First-principles data

We ran DFT (r2SCAN) on V2AlC in R-3m and found that its cell volume (hexagonal axes, Z = 3) is 144.9 Å³. We ran WC on trigonal Cd3MgSSe3 in P3m1, no. 156 and found that its unit cell volume is 213.6 Å³ and its number of atoms in the cell is 8. When GaInO3 in R32 is calculated with DFT-PBEsol, the volume of the conventional unit cell (hexagonal axes) is 336.4 Å³ and the number of atoms in the cell is 30. When trigonal MnNbAs2 in P-3m1, no. 164 is calculated with DFT-PBE, the unit cell volume is 67.72 Å³, the number of atoms in the cell is 4 and the volume per atom is 16.93 Å³. When tetragonal BaSrHfNbO6 in P4/nmm, no. 129 is calculated with DFT-PBE, the volume of the conventional unit cell is 281.2 Å³, the number of atoms in the cell is 20 and the volume per atom is 14.06 Å³. We ran DFT (r2SCAN) on hexagonal tungsten carbide in P-6m2, no. 187 and found that its unit-cell volume is 20.84 Å³ and its number of atoms in the cell is 2. We ran DFT (r2SCAN) on monoclinic Ca3SnO4 in P2_1/m, no. 11 and found that its conventional cell volume is 239.5 Å³ and its number of atoms in the cell is 16. When tetragonal ZrPt2Ni in P4/mmm, no. 123 is calculated with DFT (LDA), the unit cell volume is 58.35 Å³ and the number of formula units Z is 1.